{"formula": "RbZn4B3O9", "sg": "P2/c", "case": "neutral vacancy on the boron sublattice, at (0.19, 0.15, 0.95), Wyckoff 4g, in the B-rich regime", "xc": "r²SCAN", "defect formation energy [eV]": 9.22}
{"formula": "NaLi2PdCl6", "sg": "P1", "xc": "r²SCAN shifted to the HSE06 gap", "refractive index in the long-wavelength limit": 1.98, "electronic dielectric constant": 3.91, "n at 589 nm": 2.02, "Δn (long-wavelength limit)": 0.089, "birefringence value (Δn) at λ = 589 nm": 0.097, "absorption threshold for vertical transitions at α = 1 μm⁻¹ [eV]": 1.94}
{"formula": "Sc6As3PS2", "sg": "C2/m", "xc": "r²SCAN", "P 3p electron count per atom (filled states)": 4.1, "phosphorus 3p band centre (filled states only, Fermi level at zero) [eV]": -3.40, "S 3p electron count per atom (filled states)": 4.8, "sulfur 3p band centre (filled states only, Fermi level at zero) [eV]": -5.21}
{"formula": "TaNbZn", "sg": "Cmmm", "xc": "r²SCAN", "ε″ (interband, 3 eV)": 21, "ε″ (interband, 5 eV)": 9.0}
{"formula": "antimony sulfide (Sb2S3)", "sg": "P-1", "xc": "r²SCAN+rVV10", "Sb–S nearest-neighbor distance [Å]": 2.45}
{"formula": "CuBi3S5", "sg": "C2/m", "case": "positive charge carriers (holes)", "xc": "HSE06 + spin-orbit coupling", "peak τ-scaled power factor σS²/τ at 300 K [×10¹⁰ W/(m K² s)]": 8.1, "peak τ-scaled power factor σS²/τ at 600 K [×10¹⁰ W/(m K² s)]": 19, "peak τ-scaled power factor σS²/τ at 900 K [×10¹⁰ W/(m K² s)]": 29}
{"formula": "FeGeSbO6", "sg": "P42nm", "xc": "r²SCAN+U and HSE06", "elastic constant C11 [GPa]": 289, "elastic constant C12 [GPa]": 181, "elastic constant C13 [GPa]": 156, "elastic constant C33 [GPa]": 484, "elastic constant C44 [GPa]": 121, "elastic constant C66 [GPa]": 220}
{"formula": "HfZrV2As2", "sg": "I4mm", "xc": "r²SCAN", "size of the Zr NMR quadrupolar coupling CQ [MHz]": 24.4, "highest nuclear quadrupole resonance frequency of zirconium [MHz]": 7.33, "principal component of the electric field gradient at the vanadium site [×10²¹ V/m²]": -2.89, "V-site field-gradient asymmetry parameter": 0.24, "size of the V NMR quadrupolar coupling CQ [MHz]": 3.63, "highest nuclear quadrupole resonance frequency of vanadium [MHz]": 0.774}
{"formula": "GaPO4", "sg": "C2221", "case": "holes", "xc": "r²SCAN + spin-orbit coupling", "remark": "The holes are so heavy that they may hop rather than move in bands, which the calculation assumes", "thermopower at 300 K for a doping level of 1e+18 cm⁻³ [μV/K]": 772, "thermopower at 300 K for a doping level of 1e+19 cm⁻³ [μV/K]": 574, "thermopower at 300 K for a doping level of 1e+20 cm⁻³ [μV/K]": 378, "thermopower at 300 K for a doping level of 1e+21 cm⁻³ [μV/K]": 193}
{"formula": "Cu2ZrSc3", "sg": "P4/mmm", "xc": "r²SCAN", "plasma energy ħω_p [eV]": 3.24, "square root of the mean-square Fermi velocity [×10⁵ m/s]": 3.18, "electrical resistivity times electron MFP [×10⁻¹⁶ Ω m²]": 15.9, "min. plasma freq. [eV]": 2.72, "largest principal plasma frequency [eV]": 3.48, "ρλ product along the best axis [×10⁻¹⁶ Ω m²]": 14.1}
{"formula": "Ga4Ru2Y3", "sg": "C2/m", "xc": "r²SCAN", "remark": "metallic, and in good metals electrons carry most of the heat", "B/G ratio": 2.33, "speed of sound (longitudinal) [km s⁻¹]": 4.63, "transverse speed of sound [km s⁻¹]": 2.42, "mean sound speed [km s⁻¹]": 2.70, "ΘD [K]": 296, "minimum lattice thermal conductivity [W/m-K]": 0.71}
{"formula": "SnAgYS3", "sg": "C2/m", "xc": "HSE", "calculated bandgap [eV]": 1.50}
{"formula": "Nb4FeS8", "sg": "C2/m", "xc": "r²SCAN+rVV10", "highest spin moment in any atom-centred sphere [Bohr magnetons]": 3.07}
{"formula": "Na2Li2CeO4", "sg": "C2/m", "xc": "r²SCAN", "electron band mass [m₀]": 22.00}
{"formula": "GaNd3Te2", "sg": "Immm", "xc": "r²SCAN", "remark": "without scattering by electrons; metallic, and in good metals electrons carry most of the heat; the lattice part leaves out scattering by electrons, so may be too high", "lattice thermal conductivity along the a axis at 300 K from the Boltzmann transport equation with r2SCAN [W/m-K]": 11.98, "r2SCAN lattice thermal conductivity κL in the b direction at 300 K from the phonon Boltzmann equation [W/m-K]": 13.76, "κL along c at 300 K (r2SCAN-BTE) [W/m-K]": 10.75, "isotope-pure κph at T = 300 K, averaged over directions (BTE, r2SCAN) [W/m-K]": 12.79, "maximum directional lattice thermal conductivity at 300 K from the Boltzmann transport equation with r2SCAN [W/m-K]": 13.76}
{"formula": "SnGe3O8", "sg": "Immm", "case": "Sn 3d core level, reference: white tin, in space group 141", "xc": "r²SCAN", "electron binding energy with the valence band edge Ev taken as zero [eV]": 484.77, "core-electron binding energy shift (ΔCEBE) [eV]": -0.13, "initial-state contribution to the core-level shift [eV]": -2.04, "BE shift due to core-hole screening [eV]": 1.91}
{"formula": "AlAu3Mn", "sg": "Cmcm", "xc": "r²SCAN", "density of states at the Fermi energy including spin-orbit interaction [per eV per atom]": 0.25}
{"formula": "AlCaLi2", "sg": "Fm-3m", "xc": "r²SCAN", "magnetization M [μ_B/atom]": 0.00}
{"formula": "In2SnSe5", "sg": "P1", "xc": "r²SCAN+rVV10 and r²SCAN", "remark": "signs depend on the cell's orientation", "piezoelectric strain constant d31 [pC/N]": -2.9, "piezoelectric strain constant d32 [pC/N]": 0.0, "piezoelectric strain constant d33 [pC/N]": 5.3, "piezoelectric strain constant d34 [pC/N]": 7.5, "piezoelectric strain constant d35 [pC/N]": 25.0, "piezoelectric strain constant d36 [pC/N]": 11.9}
{"formula": "Mn2Fe3CrP6O24", "sg": "P1", "xc": "r²SCAN+U", "B/G ratio": 2.77, "speed of sound (longitudinal) [km s⁻¹]": 7.57, "transverse speed of sound [km s⁻¹]": 3.74, "mean sound speed [km s⁻¹]": 4.20, "ΘD [K]": 545, "minimum lattice thermal conductivity [W/m-K]": 1.6}
{"formula": "In6PtSi2O9", "sg": "Fm-3m", "case": "positive charge carriers (holes)", "xc": "HSE06 + spin-orbit coupling", "thermopower at 300 K for a doping level of 1e+18 cm⁻³ [μV/K]": 732, "thermopower at 300 K for a doping level of 1e+19 cm⁻³ [μV/K]": 533, "thermopower at 300 K for a doping level of 1e+20 cm⁻³ [μV/K]": 337, "thermopower at 300 K for a doping level of 1e+21 cm⁻³ [μV/K]": 151}
{"formula": "F-43m CdSe(110) with a F-43m InAs(110) overlayer, coincidence cell 2", "xc": "r²SCAN+rVV10", "interfacial separation energy per unit area [J m-2]": 0.48, "shortest interatomic distance across the interface [Å]": 2.46, "potential energy step across the interfacial dipole layer [eV]": -0.15}
{"formula": "bixbyite indium(III) oxide", "sg": "Ia-3", "case": "carbon replacing oxygen neighboring nitrogen replacing oxygen", "xc": "PBE0", "remark": "C_O–N_O(+5) may not be converged", "charge-state transition level (+5/+3) referenced to the VBM [eV]": 1.80}
{"formula": "Hf6C5O", "sg": "C2/m", "xc": "r²SCAN", "elastic constant C44 [GPa]": 194, "elastic constant C55 [GPa]": 197, "elastic constant C66 [GPa]": 190, "elastic constant C15 [GPa]": -6.3, "elastic constant C25 [GPa]": 11.0, "elastic constant C35 [GPa]": 2.2}